Calculated properties

8 micron thick silicon with a doping level of 2E14/cm³ and containing Se-Ga centers was studied in VASP (PBE, full mesh), where its first level above the VBM equals 0.792 eV, its last level's depth below the conduction band minimum equals 0.363 eV and its decimal logarithm of the dark-current density J_d equals -17.9 A/cm².